Compound; Symmetry; Method; Result
NdBi2O4Cl; P4/mmm; DFT (r2SCAN); "√⟨u²⟩ per Cartesian component for Nd at 0 K 0.032 Å; √⟨u²⟩ per Cartesian component for Bi at 0 K 0.030 Å; √⟨u²⟩ per Cartesian component for O at 0 K 0.056 Å; √⟨u²⟩ per Cartesian component for Cl at 0 K 0.068 Å"
La3Ga5SnO14; P321; DFT (r2SCAN); "energy above hull (E_hull) 0.0 meV per atom; cohesive energy per atom 5.65 eV/atom; calculated density 6.00 g/cm3; E_form (SOC) -2.646 eV/atom"
Ca8Au2N3; C2/m; DFT (r2SCAN); "imaginary part of the dielectric constant due to interband transitions at 3 eV 6.9; imaginary part of the dielectric constant due to interband transitions at 5 eV 3.3"
TaV5C3; C2/m; DFT (r2SCAN); "unscreened Drude plasma energy 3.59 eV; smallest principal Drude plasma energy ħω_p 3.32 eV; lowest plasmon energy ħω_pl 21.51 eV; α_s (opaque sample) 43 %; visible light transmittance of a 10 nm film 21 %; hyperbolic window width 0.00 eV"